Computed values

| Formula | Symmetry | Method | Remark | Result |
|---|---|---|---|---|
| Ce3Al2I2 | C2/m | r²SCAN+rVV10 | - | magnetic moment per formula unit 4.57 μB |
| Ca2CrOsO6 | P21/m | r²SCAN+U | - | magnetic moment 0.00 μB/formula unit |
| Nd<sub>4</sub>N<sub>2</sub>S<sub>3</sub> | C2/m | DFT (PBE) | 4f moments left out | total spin moment per formula unit 0.00 μB |
| Mg<sub>3</sub>VCoNi | F-43m | r2SCAN meta-GGA | - | net magnetic moment 0.11 μB/formula unit |
| La<sub>2</sub>NbIr<sub>4</sub>Si<sub>3</sub> | P-4m2 | r2SCAN meta-GGA | - | net moment 0.33 μB/formula unit |
| Ba<sub>2</sub>LaFeO<sub>6</sub> | Fm-3m | EV93 | not the ground state | magnetic moment 3.0 μB per formula unit |
| MnFeCo | I4mm | LAK | - | total spin moment 7.53 μB per formula unit |
| Ti<sub>6</sub>Nb<sub>2</sub>N<sub>8</sub>Te | Cmmm | r2SCAN meta-GGA | - | total spin moment per formula unit 0.00 μB |